First-principles data

Compound	Space group	Case	Method	Remark	Result
amorphous Ta73Si27 oxide	-	-	r²SCAN+rVV10	a learned potential made the glass	vibrational entropy at 300 K 2.30 k_B per atom; zero point energy EZP 79.6 meV atom⁻¹
iron boride Fe₃B₂	P4/mbm, #127	-	PBEsol+DMFT	-	electronic heat capacity coefficient 81.15 mJ/(mol K²)
intermetallic TaRh₂Al₅	I4/mmm, #139	at 6 gigapascals	PBEsol+DMFT	-	electronic heat capacity coefficient 3.160 mJ/(mol K²)
L12 PtPd3	Pm-3m	-	PBEsol+DMFT	-	electronic heat capacity coefficient 16.608 mJ/(mol K²)
intermetallic NiIn₂	I4/mcm, #140	-	PBEsol+DMFT	-	electronic heat capacity coefficient 3.234 mJ/(mol K²)
Be2MnI8	C2/m	-	r²SCAN+U+rVV10	-	E above hull 111 meV atom⁻¹; density of states at the Fermi level 0.43 per eV per atom; band value of the electronic specific heat coefficient 11.1 mJ/(mol K²); D_calc 4.79 g/cm³; ΔHf (incl. SOC) -0.475 eV per atom
Ni₇₈B₂₂ glass	-	-	r2SCAN	a learned potential made the glass	vibrational entropy at 300 K 2.99 k_B per atom; zero point energy EZP 49.6 meV atom⁻¹
ThB₂O₅	C2/c, #15	-	r²SCAN, harmonic, at constant volume	-	harmonic vibrational heat capacity at 298 K calculated with r2SCAN 124.8 J/(mol K)
intermetallic Sc₂MgRu	P4/mmm, #123	-	r2SCAN	-	E above hull 0.0 meV atom⁻¹; cohesion energy 4.44 eV per atom; density of states at the Fermi level 0.41 per eV per atom; band value of the electronic specific heat coefficient 3.84 mJ/(mol K²); D_calc 4.42 g/cm³
ZrTeO₅	C2/c, #15	-	r2SCAN	-	Cv (T = 50 K) 14.0 J/(mol K); Cv (T = 100 K) 49.0 J/(mol K); Cv (T = 200 K) 100.1 J/(mol K); Cv (T = 298 K) 127.4 J/(mol K); Cv (T = 600 K) 158.9 J/(mol K); Cv (T = 1000 K) 168.7 J/(mol K)
intermetallic TaVMn	Imma, #74	-	r2SCAN	-	E above hull 5 meV atom⁻¹; cohesion energy 5.46 eV per atom; density of states at the Fermi level 0.51 per eV per atom; band value of the electronic specific heat coefficient 3.63 mJ/(mol K²); D_calc 11.16 g/cm³; ΔHf (incl. SOC) -0.175 eV per atom
zirconium oxide Zr₆O₁₁	Pmm2, #25	-	r2SCAN	-	vibrational entropy S_vib at T = 50 K 22 J/(mol K); vibrational entropy S_vib at T = 100 K 83 J/(mol K); vibrational entropy S_vib at T = 200 K 218 J/(mol K); vibrational entropy S_vib at T = 298 K 335 J/(mol K); vibrational entropy S_vib at T = 600 K 590 J/(mol K); vibrational entropy S_vib at T = 1000 K 796 J/(mol K)